ZnCd₃SSe₂Te (Amm2) | PET-OMat-S+D3(BJ) (machine-learned potential) | unit-cell volume 442.0 Å³ | number of formula units Z 2 | volume per atom 27.63 Å³
Mg₅Zn₂O₇ (C2/m) | SevenNet-l3i5 (machine-learned potential) | unit-cell volume 274.5 Å³ | number of formula units Z 2